DFT results

DFT (r2SCAN) run on MnRuPtZn (F-43m) finished: g(EF) = 0.59 per eV per atom